Within DFT-PBE, rh-indium sesquioxide (+2.4% biaxial strain in the (0001) plane) (remark: doubtful) is found to have a mean high-frequency relative permittivity of 5.843 and a zero-frequency electronic refractive index (directional average) of 2.417. In experiments on unstrained In2O3 (Ia-3), the electronic permittivity is 4.08 (single crystal) and the refractive index is 1.95 (at 1250 nm).
Fe₂RuO₃Cl₄ (Immm) was studied in r²SCAN+U+rVV10, where its formation energy from the elements equals -1.22 eV/atom.
Within DFT-r2SCAN, CaPdPb (P6̄2m) is found to have a density of 8.39 g/cm^3, an energy relative to competing phases of 7 meV atom⁻¹, an atomization energy per atom of 3.69 eV/atom and a density of states at the Fermi level of 0.44 per eV per atom.
CuPt (P-6m2) was studied in DFT-PBEsol, where its calculated energy band gap equals 0.00 eV.